formula	symmetry	functional	remark	enthalpy of mixing ΔH_mix from the I4/mmm end members Cs3H2F and Na3H2F [meV/atom]
Cs3F2H4Na3	Amm2	LDA	doubtful: the cell and its end members may not have kept one structure	133.3